Simulation summary

At the r2SCAN level, iridium-193 Mössbauer spectra of praseodymium iridium oxide Pr3IrO7 (space group Cmcm) shows an isomer shift at Ir nuclei with respect to a metallic Ir absorber of -0.16 mm/s.